First-principles data

Task: estimate the r2SCAN result for BiTaO4 [Cm, No. 8].
Answer: average QTAIM charge of Bi 1.98 e, average QTAIM charge of Ta 3.02 e and average QTAIM charge of O -1.25 e

Q: What does r2SCAN give for BiRuO4 [Pc, No. 7]?
A: The average QTAIM charge of Bi is 2.06 e, the average QTAIM charge of Ru is 2.08 e and the average QTAIM charge of O is -1.04 e.

Task: estimate the r2SCAN result for SrIn2Sn2 [I4/mmm].
Answer: average QTAIM charge of Sr 1.45 e, average QTAIM charge of In -0.18 e and average QTAIM charge of Sn -0.55 e

Q: What does r2SCAN give for V2Ru5As [Pbam, No. 55]?
A: The average QTAIM charge of V is 1.21 e, the average QTAIM charge of Ru is -0.45 e and the average QTAIM charge of As is -0.14 e.

Q: What does r2SCAN+rVV10 give for AuIBr [P-1, No. 2]?
A: The average QTAIM charge of Au is 0.26 e, the average QTAIM charge of I is 0.04 e and the average QTAIM charge of Br is -0.30 e.

Q: What does r2SCAN give for La2InRhO6 [P21/c]?
A: The average QTAIM charge of La is 2.15 e, the average QTAIM charge of In is 1.93 e, the average QTAIM charge of Rh is 1.34 e and the average QTAIM charge of O is -1.26 e.

Q: What does r2SCAN+rVV10 give for SrRuB [P4/nmm]?
A: The average QTAIM charge of Sr is 1.07 e, the average QTAIM charge of Ru is -0.48 e and the average QTAIM charge of B is -0.39 e.

Q: What does r2SCAN give for NaAu2F7 [C2/c, No. 15]?
A: The average QTAIM charge of Na is 0.92 e, the average QTAIM charge of Au is 1.55 e and the average QTAIM charge of F is -0.58 e.

Task: estimate the r2SCAN result for BiScO3 [C2/m].
Answer: average QTAIM charge of Bi 1.89 e, average QTAIM charge of Sc 2.10 e and average QTAIM charge of O -1.33 e

Task: estimate the r2SCAN result for ScRh2Sn [I4/mmm, No. 139].
Answer: average QTAIM charge of Sc 1.58 e, average QTAIM charge of Rh -0.98 e and average QTAIM charge of Sn 0.37 e

Q: What does r2SCAN give for Na2NpPuS4 [P2/m]?
A: The average QTAIM charge of Na is 0.87 e, the average QTAIM charge of Np is 1.88 e, the average QTAIM charge of Pu is 1.80 e and the average QTAIM charge of S is -1.35 e.

Q: What does r2SCAN give for Ti10CrBi4Sb [I422, No. 97]?
A: The average QTAIM charge of Ti is 0.91 e, the average QTAIM charge of Cr is -1.00 e, the average QTAIM charge of Bi is -1.57 e and the average QTAIM charge of Sb is -1.80 e.

Q: What does r2SCAN give for Mn2Pd7Au3 [Fmmm, No. 69]?
A: The average QTAIM charge of Mn is 1.03 e, the average QTAIM charge of Pd is -0.14 e and the average QTAIM charge of Au is -0.36 e.

Q: What does r2SCAN+rVV10 give for C3H6N2O4 [P2_1/c, No. 14]?
A: The average QTAIM charge of C is 0.86 e, the average QTAIM charge of H is 0.13 e, the average QTAIM charge of O is -0.83 e and the average QTAIM charge of N is -0.03 e.

Task: estimate the r2SCAN result for IrPt2Cu [R-3m, No. 166].
Answer: average QTAIM charge of Ir 0.08 e, average QTAIM charge of Pt -0.20 e and average QTAIM charge of Cu 0.33 e

Q: What does r2SCAN+rVV10 give for RbYI4 [C2/c, No. 15]?
A: The average QTAIM charge of Rb is 0.85 e, the average QTAIM charge of Y is 1.98 e and the average QTAIM charge of I is -0.71 e.

Task: estimate the r2SCAN result for LaMnGa4 [Cmcm, No. 63].
Answer: average QTAIM charge of La 1.38 e, average QTAIM charge of Mn 0.21 e and average QTAIM charge of Ga -0.40 e

Task: estimate the r2SCAN result for Ba5Pd6Ge6 [Im-3m, No. 229].
Answer: average QTAIM charge of Ba 1.23 e, average QTAIM charge of Pd -0.55 e and average QTAIM charge of Ge -0.47 e

Q: What does r2SCAN give for Zr13Ti2 [P-1, No. 2]?
A: The average QTAIM charge of Zr is 0.04 e and the average QTAIM charge of Ti is -0.26 e.

Task: estimate the r2SCAN result for Sc3Ru4Sn [R-3m].
Answer: average QTAIM charge of Sc 1.51 e, average QTAIM charge of Ru -1.21 e and average QTAIM charge of Sn 0.32 e

Task: estimate the r2SCAN result for CaTcO4Br [C2/m, No. 12].
Answer: average QTAIM charge of Ca 1.65 e, average QTAIM charge of Tc 2.65 e, average QTAIM charge of O -0.89 e and average QTAIM charge of Br -0.76 e

Task: estimate the r2SCAN+rVV10 result for C13H13F3O2 [P-1, No. 2].
Answer: average QTAIM charge of C 0.25 e, average QTAIM charge of H 0.09 e, average QTAIM charge of O -1.20 e and average QTAIM charge of F -0.68 e

Q: What does r2SCAN+rVV10 give for FrGaS2 [C2/c, No. 15]?
A: The average QTAIM charge of Fr is 0.85 e, the average QTAIM charge of Ga is 1.29 e and the average QTAIM charge of S is -1.07 e.

Q: What does r2SCAN give for Ni2PtZn [I-4m2]?
A: The average QTAIM charge of Ni is 0.16 e, the average QTAIM charge of Pt is -0.83 e and the average QTAIM charge of Zn is 0.51 e.

Task: estimate the r2SCAN+rVV10 result for C6H5Cl2NaO4S [P2_1/c, No. 14].
Answer: average QTAIM charge of Na 0.90 e, average QTAIM charge of H 0.31 e, average QTAIM charge of C 0.02 e, average QTAIM charge of O -1.38 e, average QTAIM charge of S 3.46 e and average QTAIM charge of Cl -0.23 e

Q: What does r2SCAN give for HfZr2AuN [P4/mmm]?
A: The average QTAIM charge of Hf is 1.49 e, the average QTAIM charge of Zr is 1.51 e, the average QTAIM charge of Au is -2.41 e and the average QTAIM charge of N is -2.11 e.

Task: estimate the r2SCAN result for CsMgRhF6 [Imma, No. 74].
Answer: average QTAIM charge of Cs 0.95 e, average QTAIM charge of Mg 1.80 e, average QTAIM charge of Rh 1.69 e and average QTAIM charge of F -0.74 e

Q: What does r2SCAN give for Rb2Na2IrO4 [P21/c]?
A: The average QTAIM charge of Rb is 0.82 e, the average QTAIM charge of Na is 0.86 e, the average QTAIM charge of Ir is 1.36 e and the average QTAIM charge of O is -1.18 e.

Task: estimate the r2SCAN result for YSc6Zr2 [P-6m2, No. 187].
Answer: average QTAIM charge of Sc 0.52 e and average QTAIM charge of Zr -1.21 e

Task: estimate the r2SCAN result for Mg2ZrIn [P4/mmm, No. 123].
Answer: average QTAIM charge of Mg 1.23 e, average QTAIM charge of Zr -0.22 e and average QTAIM charge of In -2.23 e

Q: What does r2SCAN+rVV10 give for CuInSnSe4 [I-4, No. 82]?
A: The average QTAIM charge of Cu is 0.41 e, the average QTAIM charge of In is 1.10 e, the average QTAIM charge of Sn is 1.23 e and the average QTAIM charge of Se is -0.68 e.

Q: What does r2SCAN give for MgZr4InN2 [P-6m2, No. 187]?
A: The average QTAIM charge of Mg is 1.14 e, the average QTAIM charge of Zr is 1.09 e and the average QTAIM charge of In is -0.96 e.